{"compound": "Cu2 Mg1 S3 Se1 Si1", "space_group": "#8", "system": "silicon-site aluminum", "method": "r2SCAN with HSE06 band edges", "acceptor ionization energy (−/0) [eV]": 0.17, "(−/0) acceptor level below the conduction band [eV]": 2.52}
{"compound": "LiCuVO4", "space_group": "Imma", "method": "r2SCAN+U", "ΔE_hull [meV per atom]": 1, "ρ [g cm⁻³]": 4.33}
{"compound": "Cu2HgGeS2Te2", "space_group": "C2", "method": "PBEsol+D3(BJ)", "formation energy [eV per atom]": -0.19}
{"compound": "TlCO2H", "space_group": "Pnna", "system": "(001) surface, 11.7 Å film", "method": "r2SCAN+SOC", "surface ionization potential (IP) [eV]": 6.56}
{"compound": "Ag1 Cu1 La2 O2 S2", "space_group": "#115", "method": "DFT (r2SCAN)", "valence-band separation Ev1 − Ev2 [eV]": 0.00}
{"compound": "Cu2 Sb2 Sr1", "space_group": "#129", "method": "DFT (r2SCAN)", "L* value": 69, "color coordinate a*": -3, "yellowness (b*)": -10, "colour coordinate C* (CIELAB)": 11}
{"compound": "Ba5 Sc1 Se6", "space_group": "#12", "method": "r2SCAN+rVV10", "density of states at the Fermi level [per eV per atom]": 0.27}
{"compound": "(11-20) B2 Nb4 S1 Sn1 surface", "space_group": "#187", "system": "film 8.2 angstroms in thickness", "method": "DFT (r2SCAN)", "calculated band gap [eV]": 0.00}
{"compound": "In2GeSe", "space_group": "I-42d", "system": "B on Ge's site, in the growth that favours it most", "method": "r2SCAN+rVV10 with HSE06 band edges", "ΔEf(q = 0) with the Fermi energy at the VBM [eV]": 1.95, "ΔEf(q = -1) with the Fermi energy at the VBM [eV]": 1.99}
{"compound": "Mg3MoO6", "space_group": "R3", "method": "MACE-MPA-0 (machine-learned potential)", "incompressibility [GPa]": 135}
{"compound": "ordered SrPd2P1.5Sb0.5", "space_group": "#115", "system": "antimony-site tin, substitution level 1/4", "method": "DFT (r2SCAN)", "density of states within about 0.4 eV of the Fermi energy [states/eV per atom]": 0.480}
{"compound": "Cr1 F6 Hf1", "space_group": "#139", "system": "pressurized to 3 GPa", "method": "DFT-PBEsol", "maximum local spin moment [Bohr magnetons]": 3.682, "magnetocrystalline anisotropy energy (MAE, easy axis positive) [meV per atom]": 0.134, "MAE density (easy axis if positive) [MJ/m³]": 1.316, "atomic orbital magnetic moment (most magnetic element) [Bohr magnetons]": -0.063}
{"compound": "Al1 Ga1 S1 Se2", "space_group": "#8", "system": "ordered Cm structure with 57% unlike-atom pairs", "method": "optB86b-vdW", "remark": "doubtful: it includes the strain energy of another functional's geometry", "energy relative to the Cc ordering [meV per atom]": -1.179}
{"compound": "B1 Mg1 Pd2 Rh1", "space_group": "#123", "method": "DFT (r2SCAN)", "Rh 4d projected DOS at the Fermi level (states/eV per Rh atom)": 0.070, "Pd 4d projected DOS at the Fermi level (states/eV per Pd atom)": 0.034, "B 2p projected DOS at the Fermi level (states/eV per B atom)": 0.019}
{"compound": "Cr3 Nb2 Si1", "space_group": "#194", "method": "hybrid DFT (HSE06)", "C33 [GPa]": 464.9, "C44 [GPa]": 121.2, "ν_VRH": 0.276}
{"compound": "corundum (aluminium oxide)", "system": "copper interstitial defect", "method": "r2SCAN with HSE06 band edges", "number of singly occupied orbitals in the +3 charge state": 2, "number of singly occupied orbitals in the +2 charge state": 1, "number of singly occupied orbitals in the +1 charge state": 0.00, "number of singly occupied orbitals in the 0 charge state": 1, "number of singly occupied orbitals in the -1 charge state": 0.00}
{"compound": "CuNbO3", "space_group": "P21/c", "system": "Ho on Cu's site, in the growth that favours it most", "method": "r2SCAN with HSE06 band edges", "remark": "further charges may be stable", "ΔEf(q = 0) with the Fermi energy at the VBM [eV]": 3.12}
{"compound": "C15 ZrV2", "method": "vdW-DF3-opt2", "net magnetization [μ_B/atom]": 0.00}
{"compound": "ordered Hf0.5Zr0.5O2", "space_group": "#7", "system": "complex formed by hafnium-site strontium and hafnium-site gallium, ordered alloy structure", "method": "hybrid DFT (HSE06)", "remark": "the host may rearrange around Ga_Hf–Sr_Hf(0)", "magnetic moment (q = 0) [Bohr magnetons]": 1}
{"compound": "Ag6 Al3 Ca2", "space_group": "#167", "method": "DFT (r2SCAN)", "Ag 4d PDOS per atom integrated over occupied states": 9.8, "EF-referenced center of mass of the occupied Ag 4d partial DOS [eV]": -5.27, "Al 3p PDOS per atom integrated over occupied states": 2.8, "EF-referenced center of mass of the occupied Al 3p partial DOS [eV]": -2.92}
{"compound": "Mg2Pd9Sb", "space_group": "P4/mmm", "method": "DFT (r2SCAN)", "volume-normalized absorption cross section of a small nanosphere in water (400–700 nm) [μm²/μm³]": 15, "volume-normalized absorption cross section of a small nanosphere in water (700–1350 nm) [μm²/μm³]": 4.2}
{"compound": "Cd1 I1 Po1", "space_group": "#12", "method": "r2SCAN+rVV10 shifted to the HSE06 gap", "long-wavelength refractive index": 2.67, "high-frequency dielectric constant ε∞": 7.14, "index of refraction at 589 nm": 3.08, "optical birefringence (λ → ∞)": 0.468, "birefringence Δn at 589 nm": 0.742, "threshold energy for direct absorption of 1 per micrometer [eV]": 1.50}
{"compound": "Sr2CmO4", "space_group": "Pbam", "method": "r2SCAN shifted to the HSE06 gap", "calculated absorption edge offset above Eg [eV]": 0.14, "threshold energy for direct absorption of 10 per micrometer [eV]": 2.09, "direct contribution to the absorption coefficient at 589 nm [per μm]": 10, "ideal solar cell efficiency η (thickness L = 0.5 μm, direct absorption) [%]": 21.3}
{"compound": "Ag2 La5 Si2", "space_group": "#64", "method": "DFT (r2SCAN)", "La 5d projected DOS at the Fermi level (states/eV per La atom)": 1.33, "La 4f projected DOS at the Fermi level (states/eV per La atom)": 0.10, "Ag 4d projected DOS at the Fermi level (states/eV per Ag atom)": 0.061, "Si 3p projected DOS at the Fermi level (states/eV per Si atom)": 0.26}
{"compound": "cubic La2O3(110) with a Pb2ZrTiO6(100) [perovskite (110)] overlayer", "method": "r2SCAN+rVV10 with HSE06 band edges", "valence-band offset (Pb2ZrTiO6 minus La2O3) [eV]": 0.254}
{"compound": "ordered BaHf0.5Ti0.5O3", "space_group": "#225", "experiment": "BaHf0.5Ti0.5O3 (alloy, amorphous): optical gap 4.6 eV (film, spectroscopic ellipsometry)", "method": "hybrid DFT (HSE06)", "calculated smallest direct band-gap energy Eg,dir [eV]": 4.03, "calculated band gap in the presence of spin-orbit coupling [eV]": 4.00, "ρ [g cm⁻³]": 7.34, "decomposition energy ΔEd (compound minus competing phases) [meV per atom]": 5}
{"compound": "As2 Ba2 Sc1", "space_group": "#72", "method": "r2SCAN+rVV10", "density of states at the Fermi level [per eV per atom]": 0.41}
{"compound": "Al5 Co1 Y1", "space_group": "#123", "method": "DFT (r2SCAN)", "density of states at the Fermi level [per eV per atom]": 0.26}
{"compound": "CrSb(SeO3)4", "space_group": "P21/c", "method": "r2SCAN+U", "incompressibility [GPa]": 46}
{"compound": "magnesium selenite", "space_group": "#62", "system": "magnesium-site copper, in the growth limit that most favours this defect", "method": "r2SCAN with HSE06 band edges", "defect formation energy E^f for a mid-gap Fermi level [eV]": 0.49}
{"compound": "FeNi3(111)/MgTiO3(0001)", "method": "r2SCAN+rVV10 with HSE06 band edges", "remark": "this method failed a lab check: a barrier's change between two metals on one substrate", "electron Schottky barrier [eV]": 1.49, "hole Schottky barrier [eV]": 3.78}
{"compound": "Cs2V2O6·H2O", "space_group": "#57", "method": "DFT (r2SCAN)", "specific heat at constant volume at 298 K [J g⁻¹ K⁻¹]": 0.474}